crystal & symmetry & case & functional & remark & result \\
\hline
Ca$_2$MnTaO$_6$ & P2$_1$/c, #14 & - & r2SCAN+U & - & mean Bader effective charge Q$_B$ of Ca 1.61 e; mean Bader effective charge Q$_B$ of Mn 1.87 e; mean Bader effective charge Q$_B$ of Ta 2.97 e; mean Bader effective charge Q$_B$ of O -1.34 e \\
C$_7$H$_7$NO$_3$ & P$\bar{1}$, #2 & - & r2SCAN+rVV10 & - & elastic stiffness constant C$_{11}$ 27.0 GPa; elastic stiffness constant C$_{12}$ 11.9 GPa; elastic stiffness constant C$_{13}$ 23.7 GPa; elastic stiffness constant C$_{22}$ 21.6 GPa; elastic stiffness constant C$_{23}$ 10.8 GPa; elastic stiffness constant C$_{33}$ 41.5 GPa \\
CaPd$_4$Zn$_2$Al & R$\bar{3}$m, #166 & - & r2SCAN & - & Im ε$_{inter}$ at ħω = 3 eV 6.6; Im ε$_{inter}$ at ħω = 5 eV 5.3 \\
CrB-type YGe & - & [010]–[100] shear strain: +1.2% & LDA & - & wavenumber of the lowest-lying optical phonon at the Brillouin zone centre (negative if imaginary) 109.5 cm-1 \\
ThCr2Si2-type ScCo$_2$Si$_2$ & - & (105) face, NSP calculation & r2SCAN & - & surface energy per unit area 2.08 J m⁻² \\
InGeSe & R$\bar{3}$m, #166 & - & r2SCAN & - & modulus of rigidity 16 GPa; Young's modulus (Y) 39 GPa \\
Sc$_2$MgC & P6$_3$/mmc, #194 & - & r2SCAN & - & formation enthalpy -0.44 eV/atom \\
NaCdIrCl6 & P-31c & - & r2SCAN+rVV10 & - & mean Bader effective charge Q$_B$ of Na 0.89 e; mean Bader effective charge Q$_B$ of Cd 1.21 e; mean Bader effective charge Q$_B$ of Ir 1.07 e; mean Bader effective charge Q$_B$ of Cl -0.53 e \\
TaNbC & P3m1 & - & MS2 & doubtful & average band velocity magnitude at E$_F$ 3.628 10⁵ m/s \\
manganese(IV) selenite & P2$_1$/c, #14 & - & r2SCAN+U & - & elastic stiffness constant C$_{44}$ 62.6 GPa; elastic stiffness constant C$_{55}$ 40.3 GPa; elastic stiffness constant C$_{66}$ 24.3 GPa; elastic stiffness constant C$_{15}$ 6.5 GPa; elastic stiffness constant C$_{25}$ 3.3 GPa; elastic stiffness constant C$_{35}$ 2.6 GPa \\
AuSe$_3$ & Pnma, #62 & - & r2SCAN+rVV10 & - & average interband dielectric loss factor ε″ over the 800–2500 nm band 8.0 \\
Pt$_2$ZrIn & Fm$\bar{3}$m, #225 & - & r2SCAN & - & modulus of rigidity 25 GPa; Young's modulus (Y) 71 GPa \\
iridium ditelluride & P$\bar{3}$m1, #164 & - & r2SCAN & - & root-mean-square band velocity at E$_F$ 6.48 10⁵ m/s; ω$_p$,a 5.49 eV; b-axis plasma energy ħω_p 5.49 eV; unscreened plasma frequency along c 4.04 eV; r2SCAN mean in-plane plasma frequency ω$_p$,∥ 5.49 eV \\
Bi11Co2O20 & P1 & - & r2SCAN+U & - & computed smallest valence-to-conduction band separation at the same k-point 1.35 eV; computed energy gap including spin-orbit interaction 1.36 eV \\
HfF4 & P21/c & - & r2SCAN & - & nearest-neighbour bond length d(Hf–F) 2.03 Å \\
CaNiGa$_2$ & Cmcm, #63 & - & r2SCAN & - & average on-site force constant of Ca 71 N/m; average on-site force constant of Ni 113 N/m; average on-site force constant of Ga 95 N/m \\
Al$_2$Ga$_4$PAs$_5$ & Pmm2, #25 & - & AM05 & - & mean atomic volume 22.4 Å³/atom \\
ZrNi4Sn & F-43m & (110) surface, ending in 2 Ni over ZrNi2Sn & r2SCAN & - & WF 4.35 eV \\
La$_2$Ir$_4$SnSi$_3$ & P$\bar{4}$m2, #115 & - & r2SCAN & - & CIELAB lightness L* 75; redness (a*) -1; colour coordinate b* 4; C*$_{ab}$ 5 \\
SrCuGa$_2$Si & Imm2, #44 & - & r2SCAN & - & Sr-4d N(E$_F$) per eV per Sr atom 0.25; Cu-3d N(E$_F$) per eV per Cu atom 0.087; Ga-4s N(E$_F$) per eV per Ga atom 0.028; Ga-4p N(E$_F$) per eV per Ga atom 0.20; Si-3p N(E$_F$) per eV per Si atom 0.19 \\
CsNdHgTe3 & Cmcm & - & r2SCAN+rVV10 & - & theoretical density 6.28 g cm⁻³; ΔE vs. competing phases -32 meV per atom \\
VP$_3$ & Imm2, #44 & - & r2SCAN & - & V$_{zz}$ at the V nucleus -2.06 ×10²¹ V/m²; electric field gradient asymmetry η at the vanadium nucleus 0.98; V NQCC (absolute value) 2.59 MHz; highest-frequency V NQR line 0.498 MHz \\
EuCo$_9$Si$_2$ & I4$_1$/amd, #141 & - & r2SCAN+DMFT at 600 K with a fixed double counting and no 4f levels on divalent Eu & - & share of incident solar energy absorbed by a flat surface in DMFT 34.4 %; reflectance at a wavelength of 5000 nm from dynamical mean-field theory 86 %; plasma energy from the DMFT conductivity integrated up to 0.5 eV 4.58 eV \\
C12H11BrN2O & P-1 & - & r2SCAN+rVV10 & - & formation enthalpy -0.10 eV/atom \\